DFT results

Formula; Symmetry; Method; Remark; Result
Ca1 Cu2 Se2 Si1 Te2; C2; GGA-PBEsol; doubtful: it relaxed to a cell whose proportions differ from the given one's by over 8%; static relative permittivity 16.5
Au1 Li1 Te3 Th1; Cmcm; r2SCAN+rVV10 shifted to the HSE06 gap; -; "long-wavelength limit of the optical refractive index n∞ 3.11; high-frequency dielectric constant ε∞ 9.70; RI at 589 nm 3.97; long-wavelength birefringence 0.110; Δn at 589 nm 0.687; direct absorption edge (α = 1 μm⁻¹) 1.44 eV"
Mn3 Mo2 Ni1; P6_3/mmc; r2SCAN + SOC; -; m_orb(Mo) for M ∥ c -0.001 Bohr magnetons
hexagonal Ti(0001)/rhombohedral Tl2O(0001) junction; -; r2SCAN+rVV10; -; "shortest distance across the interface 2.75 Å; interface dipole potential 0.567 eV"
CaSbF5; C2/c; r2SCAN shifted to the HSE06 gap; -; "refractive index at 589 nm normal to the bc plane 1.61; real part of the refractive index for E ∥ b at 589 nm 1.63; index of refraction for c-polarized light (589 nm) 1.67"
CmTaO4; P2/c; r²SCAN; -; Cm spin moment magnitude (with SOC) 6.25 Bohr magnetons
Ga5 Ir6 Mn1; Immm; r²SCAN; -; "elastic modulus c11 377 GPa; elastic modulus c12 189 GPa; elastic modulus c13 165 GPa; elastic modulus c22 346 GPa; elastic modulus c23 189 GPa; elastic modulus c33 377 GPa"
(H3O)Cl; R3m; r2SCAN+rVV10; -; "E_above_hull 0.0 meV atom⁻¹; cohesive energy (E_coh) 3.20 eV atom⁻¹; density 1.67 g/cm³"
Ag1 Br4 K1 Na2; Cmcm; r2SCAN+rVV10; -; "effective hole mass along the crystallographic c axis 1.5 mₑ; hole mass along the a-axis 2.0 mₑ; hole effective mass along the b axis 14 mₑ"
MoNO2F5; P1; r2SCAN+rVV10; -; ΔEf -1.96 eV atom⁻¹
Cu1 O5 S2; C2/c; r2SCAN+rVV10; -; "Néel point 31 K; TMF 178 K; Curie–Weiss temperature -191 K; spin wave (SW) bandwidth WSW 89 meV; maximum spin-wave velocity 54 km/s; minimum magnon velocity v_min 6.1 km/s"
Bi2 Ni1 O6 Zn1; P2_1/c; r2SCAN+U; -; calculated band gap including spin-orbit coupling 0.00 eV
Au1 Ir3 Y4; P4/mmm; r²SCAN; -; total spin mag. moment incl. SO coupling 0.56 μB per formula unit
Ga3AlAs2N2; Cmm2; WC; -; mean density of states in a window of roughly ±0.2 eV centred on EF 0.145 states/eV per atom
Co1 Fe1 Ge1 Re1; F-43m; WC; -; total magnetic moment per atom 0.86 μB/atom
Au3 Ti1; Pm-3m; HISS; -; total magnetic moment per atom 0.62 μB/atom
C16 Zr2Ni; I4/mcm; BLYP; -; mean density of states in a window of roughly ±0.4 eV centred on EF 1.144 states/eV per atom
MgCdSn2P4; I-4; MN15-L; -; me* 0.19 mₑ
Pd1 S1 Sb1; Pca2_1; r²SCAN; -; "average Bader charge of Pd -0.07 e; average Bader charge of Sb 0.74 e; average Bader charge of S -0.67 e"
Bi1 Sb1 Sn2; R-3m; r2SCAN+rVV10; -; atomic volume 29.6 Å³ per atom
tetragonal Cu2ZnSnS4(001) covered by cubic Ni3Ge(100); -; r2SCAN+rVV10 with HSE06 band edges; this method failed a lab check: a barrier's change between two metals on one substrate; "Ec − EF at the interface 0.14 eV; EF − Ev at the interface 1.19 eV"
In5 Rh6 Ti1; Cmmm; r²SCAN; -; "partial DOS of Ti 3d states at EF per eV and Ti atom 0.52; partial DOS of Rh 4d states at EF per eV and Rh atom 0.37; partial DOS of In 5s states at EF per eV and In atom 0.024; partial DOS of In 5p states at EF per eV and In atom 0.16"
Pt2 Ru3 Ta3; Pmmm; r²SCAN; -; "minimum tantalum–ruthenium bond distance d_min 2.65 Å; minimum ruthenium–platinum bond distance d_min 2.77 Å"
As3 H4 Mn1 N1 S6; R3; r2SCAN and PBEsol+U; -; elastic modulus c15 -2.3 GPa